Simulation summary

Q: What does PBEsol give for Cs2KCuF6 (Fm-3m) (remark: other calculations of this phase find no net moment)?
A: The total spin moment per formula unit is 2.0 μB.

Task: estimate the r²SCAN+rVV10 result for O₆Pb₃Ti (Cmc2₁).
Answer: magnetic moment 0.00 μB per formula unit